hexagonal Y₁₀FeCd₃ (P6₃/mmc, No. 194) by DFT (r2SCAN) -> energy above hull 15 meV/atom, cohesive energy 3.67 eV/atom, states at Fermi level 0.79 per eV per atom, unenhanced Sommerfeld coefficient 26.2 mJ/(mol K²), density 5.39 g/cm³
orthorhombic TiPd₂ (Immm, No. 71) by DFT (r2SCAN) -> energy above hull 0.0 meV/atom, cohesive energy 4.94 eV/atom, states at Fermi level 0.46 per eV per atom, unenhanced Sommerfeld coefficient 3.24 mJ/(mol K²), density 9.51 g/cm³
monoclinic calcium ferrate(IV) (CaFeO3) by r²SCAN+U -> energy above hull 0.0 meV/atom, states at Fermi level 0.06 per eV per atom, unenhanced Sommerfeld coefficient 0.70 mJ/(mol K²), density 4.46 g/cm³
Chevrel phase CdMo₆Se₈ by DFT (r2SCAN) -> energy above hull 31 meV/atom, cohesive energy 4.27 eV/atom, states at Fermi level 0.65 per eV per atom, unenhanced Sommerfeld coefficient 22.9 mJ/(mol K²), density 6.95 g/cm³
triclinic TaPd₄Cu₅ (P1̄, No. 2) by DFT (r2SCAN) -> energy above hull 64 meV/atom, cohesive energy 4.55 eV/atom, states at Fermi level 0.41 per eV per atom, unenhanced Sommerfeld coefficient 9.6 mJ/(mol K²), density 11.36 g/cm³, formation energy with spin-orbit coupling -0.170 eV/atom
tetragonal BaCuAgSb₂ (I4̄m2, No. 119) by r²SCAN+rVV10 -> energy above hull 84 meV/atom, cohesive energy 3.53 eV/atom, states at Fermi level 0.31 per eV per atom, unenhanced Sommerfeld coefficient 3.65 mJ/(mol K²), density 7.17 g/cm³, formation energy with spin-orbit coupling -0.504 eV/atom
cubic CaLa₆Se₈ (Fm3̄m, No. 225) by r²SCAN+rVV10 -> energy above hull 21 meV/atom, cohesive energy 5.57 eV/atom, states at Fermi level 0.30 per eV per atom, unenhanced Sommerfeld coefficient 10.5 mJ/(mol K²), density 5.64 g/cm³
hexagonal CaInSn (P6₃/mmc, No. 194) by DFT (r2SCAN) -> energy above hull 16 meV/atom, cohesive energy 3.14 eV/atom, states at Fermi level 0.11 per eV per atom, unenhanced Sommerfeld coefficient 0.78 mJ/(mol K²), density 5.27 g/cm³, formation energy with spin-orbit coupling -0.558 eV/atom
orthorhombic Sc₆IrAl₅ (Cmmm, No. 65) by DFT (r2SCAN) -> energy above hull 45 meV/atom, cohesive energy 4.68 eV/atom, states at Fermi level 0.32 per eV per atom, unenhanced Sommerfeld coefficient 9.0 mJ/(mol K²), density 4.43 g/cm³, formation energy with spin-orbit coupling -0.577 eV/atom
cubic Sr₂CuFeO₆ (Fm3̄m, No. 225) by r²SCAN+U -> energy above hull 75 meV/atom, states at Fermi level 0.36 per eV per atom, unenhanced Sommerfeld coefficient 8.4 mJ/(mol K²), density 5.75 g/cm³
trigonal SrInAlGe₂ (P3m1, No. 156) by DFT (r2SCAN) -> energy above hull 36 meV/atom, cohesive energy 3.52 eV/atom, states at Fermi level 0.07 per eV per atom, unenhanced Sommerfeld coefficient 0.80 mJ/(mol K²), density 4.97 g/cm³
Ti2VMo6 (C2/m) by DFT (r2SCAN) -> energy above hull 28 meV/atom, cohesive energy 5.43 eV/atom, states at Fermi level 0.76 per eV per atom, unenhanced Sommerfeld coefficient 16.20 mJ/(mol K²), density 8.67 g/cm³
monoclinic SrAg₂IrBr₈ (P2/m, No. 10) by r²SCAN+rVV10 -> energy above hull 31 meV/atom, cohesive energy 3.17 eV/atom, states at Fermi level 0.59 per eV per atom, unenhanced Sommerfeld coefficient 16.7 mJ/(mol K²), density 5.61 g/cm³, formation energy with spin-orbit coupling -0.858 eV/atom
rhombohedral K₂LiNiCl₆ (R3̄m, No. 166) by r²SCAN+U -> energy above hull 65 meV/atom, states at Fermi level 0.26 per eV per atom, unenhanced Sommerfeld coefficient 6.0 mJ/(mol K²), density 2.53 g/cm³
cubic SrYPd₄ (F4̄3m, No. 216) by DFT (r2SCAN) -> energy above hull 98 meV/atom, cohesive energy 4.41 eV/atom, states at Fermi level 0.57 per eV per atom, unenhanced Sommerfeld coefficient 8.10 mJ/(mol K²), density 8.59 g/cm³
cubic ReGa₄ (Im3̄m, No. 229) by DFT (r2SCAN) -> energy above hull 0.0 meV/atom, cohesive energy 3.92 eV/atom, states at Fermi level 0.36 per eV per atom, unenhanced Sommerfeld coefficient 4.25 mJ/(mol K²), density 8.12 g/cm³, formation energy with spin-orbit coupling -0.130 eV/atom
tetragonal MgZrCu (I4mm, No. 107) by DFT (r2SCAN) -> energy above hull 97 meV/atom, cohesive energy 3.80 eV/atom, states at Fermi level 0.71 per eV per atom, unenhanced Sommerfeld coefficient 5.04 mJ/(mol K²), density 5.35 g/cm³
monoclinic Mn₂TiSe₃ (Pm, No. 6) by r²SCAN+rVV10 -> energy above hull 154 meV/atom, cohesive energy 4.23 eV/atom, states at Fermi level 0.34 per eV per atom, unenhanced Sommerfeld coefficient 4.74 mJ/(mol K²), density 5.38 g/cm³
tetragonal Sr₂CaPd₄In₃ (P4̄m2, No. 115) by DFT (r2SCAN) -> energy above hull 55 meV/atom, cohesive energy 3.60 eV/atom, states at Fermi level 0.57 per eV per atom, unenhanced Sommerfeld coefficient 13.4 mJ/(mol K²), density 6.69 g/cm³
monoclinic Cu₆AuZn₂ (C2/m, No. 12) by DFT (r2SCAN) -> energy above hull 11 meV/atom, cohesive energy 3.38 eV/atom, states at Fermi level 0.27 per eV per atom, unenhanced Sommerfeld coefficient 5.67 mJ/(mol K²), density 10.37 g/cm³, formation energy with spin-orbit coupling -0.083 eV/atom
Y6AlS4 (Cmcm) by DFT (r2SCAN) -> energy above hull 0.0 meV/atom, cohesive energy 5.41 eV/atom, states at Fermi level 0.49 per eV per atom, unenhanced Sommerfeld coefficient 12.6 mJ/(mol K²), density 4.48 g/cm³
La2Ir3Sn5 (Cmc21) by DFT (r2SCAN) -> energy above hull 0.0 meV/atom, cohesive energy 5.25 eV/atom, states at Fermi level 0.53 per eV per atom, unenhanced Sommerfeld coefficient 12.5 mJ/(mol K²), density 10.78 g/cm³, formation energy with spin-orbit coupling -0.685 eV/atom
cubic Ti₄Fe₇Ge₆ (Im3̄m, No. 229) by DFT (r2SCAN) -> energy above hull 103 meV/atom, cohesive energy 4.67 eV/atom, states at Fermi level 0.53 per eV per atom, unenhanced Sommerfeld coefficient 21.1 mJ/(mol K²), density 7.25 g/cm³
orthorhombic Y₃Sc₂Al₃ (Immm, No. 71) by DFT (r2SCAN) -> energy above hull 39 meV/atom, cohesive energy 4.25 eV/atom, states at Fermi level 0.65 per eV per atom, unenhanced Sommerfeld coefficient 12.24 mJ/(mol K²), density 3.81 g/cm³